Simulation summary

crystal & space group & system & theory & remark & directional harmonic mean hole mass ⟨1/mh*⟩⁻¹ [m_e] \\
\hline
monoclinic FeNbO4 & P2/c & +1% biaxial strain in the (001) plane & DFT (PBEsol) & doubtful: the gap is so narrow that the bands may be inverted & 1.070 \\